Calculated properties

According to PBEsol+DMFT, monoclinic tantalum hafnium chromium nitride Ta₂Hf₃CrN₆ (C2/m) has a Sommerfeld coefficient of 9.78 mJ/(mol K²).
According to PBEsol+DMFT, Co3Al2Ga (P-3m1) has a Sommerfeld coefficient of 7.506 mJ/(mol K²).
According to PBEsol+DMFT, tetragonal intermetallic ScTi₂Fe₃ (P4/mmm) has a Sommerfeld coefficient of 15.552 mJ/(mol K²).
According to PBEsol+DMFT, tetragonal intermetallic Ru₂ZnGa (I4/mmm) has a Sommerfeld coefficient of 13.196 mJ/(mol K²).
At the PBEsol+DMFT level, the (001) surface of Ni3Bi2Te2 (C2/m) (11.5 Å film) shows a Sommerfeld coefficient of 12.901 mJ/(mol K²).
According to PBEsol+DMFT, RuPt (P4/mmm) has a Sommerfeld coefficient of 7.690 mJ/(mol K²).
At the PBEsol+DMFT level, orthorhombic intermetallic Co₆PtNi₅ (Immm) shows a Sommerfeld coefficient of 283.9 mJ/(mol K²).
According to PBEsol+DMFT, tetragonal titanium vanadium germanide TiVGe (001) (I4/mmm) (13.8 Å thin film) has a Sommerfeld coefficient of 6.945 mJ/(mol K²).
According to PBEsol+DMFT, Rh4NiCu (P3m1) (-2.4% uniaxial strain along [0001]) has a Sommerfeld coefficient of 44.586 mJ/(mol K²).
At the PBEsol+DMFT level, LiTiTe2 (P-3m1) shows a Sommerfeld coefficient of 16.580 mJ/(mol K²).
At the PBEsol+DMFT level, tetragonal LaRuNAs (P4/nmm) shows a Sommerfeld coefficient of 3.064 mJ/(mol K²).
At the PBEsol+DMFT level, orthorhombic Ti₂CSi (Imm2) shows a Sommerfeld coefficient of 11.772 mJ/(mol K²).